Calculated properties

Compound & Symmetry & Functional & Result \\
\hline
wurtzite gallium phosphide & P6_3mc & GFN1-xTB (tight binding) & unit cell volume (4 atoms) 90.16 Å³ \\
VMo2P & I-42m & r²SCAN & volume of the unit cell (Z = 8) 445.8 Å³ \\
Ca3Zn2Si3 & Cmcm & r²SCAN & cell volume 697.9 Å³; number of formula units Z 4; volume per atom 21.81 Å³ \\
ScCo2Ga4 & R-3m & HSE12s & unit cell volume (hexagonal axes, Z = 3) 302.7 Å³; volume per atom 14.41 Å³ \\
Sr2UP2O10 & C2/m & LDA+U & unit cell volume (Z = 2) 398.2 Å³ \\
NaAg5Si3O9 & P2_1/c & r²SCAN & volume of the conventional unit cell (Z = 4) 993.6 Å³ \\
rhombohedral bismuth & R-3m & vdW-DF-cx & volume of the conventional unit cell (hexagonal axes) 207.2 Å³; number of atoms in the cell 6; volume per atom 34.54 Å³ \\
K4SeI2 & Cmce & r2SCAN+rVV10 & volume of the unit cell (28 atoms) 1280 Å³ \\
cubic SrTiO3 & Pm-3m & GGA-PBE & conventional cell volume 61.35 Å³; number of formula units Z 1 \\
BaAl2S4 & I422 & GGA-PBEsol & volume of the conventional unit cell (14 atoms) 345.5 Å³ \\
TiSn2Se6 & C2/m & PBE+D3(BJ) & cell volume V 430.7 Å³; number of formula units Z 2 \\
C16H11IO & P1 & r2SCAN+D3(BJ) & volume of the conventional unit cell (29 atoms) 315.0 Å³ \\
In2NSb & P3m1 & r²SCAN & volume of the conventional unit cell (Z = 2) 180.1 Å³; volume per atom 22.51 Å³ \\
ZnSc4As4S & R3m & PET-OMAD-S (machine-learned potential) & unit cell volume (hexagonal axes, 30 atoms) 777.9 Å³ \\
LiHgCl3 & I-4m2 & r2SCAN+rVV10 & cell volume 237.7 Å³; number of atoms in the cell 10; volume per atom 23.77 Å³ \\
Ba2TiSnO6 & Fm-3m & N12 & cell volume V (40 atoms) 526.8 Å³ \\